Simulation summary

Compound	Method	Work of separation [J/m²]	Shortest distance across [Å]	Contact potential [eV]
tetragonal Ta5Si3(110) covered by monoclinic ZrTe3(001)	r2SCAN+rVV10	1.99	2.80	0.837